* Ga2Co4Zr3 (No. 12): r2SCAN elastic constant (C11) 143 GPa, elastic constant (C12) 101 GPa, elastic constant (C13) 108 GPa, elastic constant (C22) 214 GPa, elastic constant (C23) 92.4 GPa, elastic constant (C33) 184 GPa
* TaZrO4 (No. 14): r2SCAN elastic constant (C11) 299 GPa, elastic constant (C12) 194 GPa, elastic constant (C13) 183 GPa, elastic constant (C22) 269 GPa, elastic constant (C23) 195 GPa, elastic constant (C33) 364 GPa
* RhScZnO4 (No. 74): r2SCAN elastic constant (C44) 55.8 GPa, elastic constant (C55) 60.5 GPa, elastic constant (C66) 57.6 GPa
* MgAgLaTe3 (No. 11): r2SCAN+rVV10 elastic constant (C46) -0.7 GPa
* Cr4CuSe8 (No. 216): r2SCAN elastic constant (C11) 88.2 GPa, elastic constant (C12) 42.1 GPa, elastic constant (C44) 28.0 GPa
* CuFeV2O7 (C2): r2SCAN+U elastic constant (C44) 50.5 GPa, elastic constant (C55) 55.2 GPa, elastic constant (C66) 38.1 GPa, elastic constant (C15) 6.7 GPa, elastic constant (C25) 12.9 GPa, elastic constant (C35) 15.2 GPa
* Y4GeTe3 (No. 65): r2SCAN+rVV10 elastic constant (C44) 27.3 GPa, elastic constant (C55) 71.1 GPa, elastic constant (C66) 26.3 GPa
* SnIn2CoO6 (No. 146): r2SCAN+U elastic constant (C15) -3.0 GPa
* PbRb2O2 (No. 2): r2SCAN+rVV10 elastic constant (C24) -1.8 GPa, elastic constant (C25) 0.6 GPa, elastic constant (C26) 0.2 GPa, elastic constant (C34) 5.3 GPa, elastic constant (C35) 0.7 GPa, elastic constant (C36) -0.9 GPa
* LaCa2Si6 (No. 191): r2SCAN (remark: elastically unstable) elastic constant (C11) 76.0 GPa, elastic constant (C12) 102 GPa, elastic constant (C13) 41.4 GPa, elastic constant (C33) 95.7 GPa, elastic constant (C44) 49.5 GPa
* Pd12Y2Si7 (No. 147): r2SCAN elastic constant (C11) 252 GPa, elastic constant (C12) 123 GPa, elastic constant (C13) 137 GPa, elastic constant (C33) 191 GPa, elastic constant (C44) 80.6 GPa, elastic constant (C14) -4.5 GPa
* Mg2Ba2GeSi (No. 187): r2SCAN elastic constant (C11) 89.6 GPa, elastic constant (C12) 20.7 GPa, elastic constant (C13) 19.0 GPa, elastic constant (C33) 47.0 GPa, elastic constant (C44) 28.8 GPa